First-principles data

Task: estimate the PBE result for a sheet of Sb2Te3 (+1.6% uniaxial strain along a shortest lattice vector, other dimensions held).
Answer: lowest optical phonon at the zone centre (negative if imaginary) 44.24 cm⁻¹

Task: estimate the PBEsol result for Hf₃MoN₄ [No. 187].
Answer: lowest optical phonon at the zone centre (negative if imaginary) -81.72 cm⁻¹

Q: What does PBEsol give for antifluorite rubidium sulfide?
A: The lowest optical phonon at the zone centre (negative if imaginary) is 82.86 cm⁻¹, the mean lattice thermal conductivity at 300 K is 2.623 W/(m K) and the mean lattice thermal conductivity at 300 K with a single isotope of each element is 2.639 W/(m K).

Task: estimate the r2SCAN result for NiCuAl₂ [No. 123].
Answer: lowest optical phonon at the zone centre (negative if imaginary) 156.8 cm⁻¹, resistivity from phonons at 300 K (in the basal plane) 5.405 μΩ cm, resistivity from phonons at 300 K (along c) 6.034 μΩ cm, electron-phonon coupling constant λ 0.227 and electrons' mean free path at 300 K 23.95 nm

Q: What does PET-OMAD-S (machine-learned potential) give for Al₂NP [No. 115] (+2.4% biaxial strain in the (110) plane, other dimensions held)?
A: The lowest optical phonon at the zone centre (negative if imaginary) is 205.6 cm⁻¹.

Q: What does rev-vdW-DF2 give for ordered Si₀.₅Ge₀.₂₅Sn₀.₂₅ [No. 25] (+1.5% biaxial strain in the (001) plane)?
A: The lowest optical phonon at the zone centre (negative if imaginary) is 75.55 cm⁻¹.

Task: estimate the GFN1-xTB (tight binding) result for In2GaN3 [P-3m1] (+2% biaxial strain in the (0001) plane).
Answer: lowest optical phonon at the zone centre (negative if imaginary) 83.59 cm⁻¹

Q: What does PET-OMAD-S (machine-learned potential) give for V3Sb [Pm-3n] (on the lattice of Nb3Sb)?
A: The lowest optical phonon at the zone centre (negative if imaginary) is 66.52 cm⁻¹.